formula  space group  theory  energy above hull [meV/atom]  cohesive energy [eV/atom]  states at Fermi level [per eV per atom]  unenhanced Sommerfeld coefficient [mJ/(mol K²)]  density [g/cm³]  formation energy with spin-orbit coupling [eV/atom]
Y<sub>4</sub>ScTe<sub>5</sub>  I4/m  r2SCAN+rVV10  48  4.90  0.61  14.3  6.12  -1.478